When Zr2AlSiGe (space group Imm2) is calculated with r2SCAN+SOC, the cell volume V (10 atoms) is 176.6 Å³.

When potassium cyanide (space group R-3m) is calculated with r2SCAN, the cell volume V (hexagonal axes, 18 atoms) is 346.3 Å³.

We ran MACE-MPA-0 (machine-learned potential) on YIn3N4 (space group R-3m) and found that its cell volume (hexagonal axes) is 325.3 Å³ and its number of formula units Z is 3.

We ran HSE06 on Mg2CdZnS4 (space group I-42m) and found that its unit cell volume is 361.9 Å³, its number of formula units Z is 2 and its volume per atom is 22.62 Å³.

When TiCl4 (space group P2/c) is calculated with MACE-MPA-0+D3(BJ) (machine-learned potential), the unit cell volume (10 atoms) is 261.3 Å³ and the volume per atom is 26.13 Å³.

We ran PBEsol on PbSi5 (space group C2/m) and found that its volume of the unit cell (24 atoms) is 545.2 Å³.

When LaLiSTe (space group R-3m) is calculated with r2SCAN, the unit cell volume (hexagonal axes, 24 atoms) is 670.1 Å³.

We ran r2SCAN+rVV10 on NiS2 (space group R-3m) and found that its unit cell volume (hexagonal axes) is 151.2 Å³, its number of atoms in the cell is 9 and its volume per atom is 16.80 Å³.

When magnesium orthostannate (space group C2/m) is calculated with r2SCAN, the conventional cell volume (Z = 2) is 176.5 Å³.

We ran r2SCAN+rVV10 on BaIrTe3 (space group Pnma) and found that its unit cell volume (Z = 4) is 597.8 Å³ and its volume per atom is 29.89 Å³.

When Zr3NbAl2C2 (space group P3m1) is calculated with BEEF-vdW, the unit cell volume (8 atoms) is 132.9 Å³ and the volume per atom is 16.62 Å³.

We ran r2SCAN on GaSc3N4 (space group C2/m) and found that its cell volume V (16 atoms) is 174.8 Å³ and its volume per atom is 10.93 Å³.

We ran r2SCAN+rVV10 on AuTeSe (space group P2/c) and found that its cell volume V (Z = 4) is 297.2 Å³.

When HfZrO (space group Cmmm) is calculated with MS-B86bl, the unit cell volume (Z = 4) is 188.6 Å³ and the volume per atom is 15.72 Å³.

We ran r2SCAN on Ag2BeSnS4 (space group I-4) and found that its unit-cell volume (16 atoms) is 339.4 Å³.

We ran optB86b-vdW on AuCu3-type TmIn3 and found that its conventional cell volume is 95.56 Å³, its number of atoms in the cell is 4 and its volume per atom is 23.89 Å³.

When MgGeAs2O8 (space group C2/m) is calculated with r2SCAN, the volume of the unit cell (24 atoms) is 270.6 Å³.

We ran HSE06+D3 on Sc4Se3Te3 (space group C2/m) and found that its volume of the unit cell is 545.3 Å³ and its number of formula units Z is 2.

We ran r2SCAN on rock-salt TiC (space group Fm-3m) and found that its unit cell volume (8 atoms) is 81.06 Å³.

When NiPtAl5 (space group R3m) is calculated with EAM (force field) (remark: doubtful: it relaxed to a cell whose proportions differ from the given one's by over 8%), the unit-cell volume (hexagonal axes, Z = 3) is 323.1 Å³.

We ran r2SCAN on Hf3Co8Ga (space group R3m) and found that its unit cell volume (hexagonal axes) is 476.6 Å³ and its number of formula units Z is 3.

We ran PBE on L12 ScPt3 (space group Pm-3m) and found that its unit-cell volume is 64.12 Å³ and its number of formula units Z is 1.

We ran r2SCAN on RbGa3 (space group I-4m2) and found that its cell volume V (Z = 6) is 592.3 Å³ and its volume per atom is 24.68 Å³.

When Rb2PdSe2 (space group Immm) is calculated with r2SCAN, the cell volume V is 296.1 Å³, the number of formula units Z is 2 and the volume per atom is 29.61 Å³.